Simulation summary

rev-vdW-DF2 run on hexagonal SnSeTe in #186 finished: conventional cell volume = 169.2 Å³, number of formula units Z = 2
r2SCAN meta-GGA run on cubic Rb2HgTe in #225 finished: conventional cell volume (16 atoms) = 642.0 Å³, volume per atom = 40.12 Å³
DFT-LDA run on orthorhombic MgGe2O4 in #74 finished: conventional cell volume (28 atoms) = 314.2 Å³, volume per atom = 11.22 Å³
r2SCAN meta-GGA run on cubic La4InS3 in #221 finished: conventional cell volume (Z = 1) = 225.2 Å³, volume per atom = 28.15 Å³
r2SCAN meta-GGA run on monoclinic ordered Sc0.8In0.2N in #12 finished: conventional cell volume = 234.3 Å³, number of atoms in the cell = 20
HSE06 hybrid DFT run on rhombohedral SrGa2SnO6 in #148 finished: conventional cell volume (hexagonal axes) = 416.1 Å³, number of formula units Z = 3
r2SCAN meta-GGA run on tetragonal sodium lanthanum tungstate in #87 finished: conventional cell volume (24 atoms) = 332.2 Å³, volume per atom = 13.84 Å³
r2SCAN meta-GGA run on orthorhombic Y2Al in #62 finished: conventional cell volume (12 atoms) = 321.0 Å³
r²SCAN+rVV10 run on monoclinic Cs3Lu3Hf2S10 in #8 finished: conventional cell volume (36 atoms) = 1035 Å³, volume per atom = 28.75 Å³
DFT (PBEsol) run on orthorhombic WMoRu4Ir2 in #38 finished: conventional cell volume = 223.0 Å³, number of formula units Z = 2
DFT (PBE) run on trigonal zinc silicon nitride in #156 finished: conventional cell volume = 43.05 Å³, number of formula units Z = 1
MACE-MPA-0 (machine-learned potential) run on Hf3Zr3N4O6 in Cm finished: conventional cell volume = 461.6 Å³, number of formula units Z = 2, volume per atom = 14.42 Å³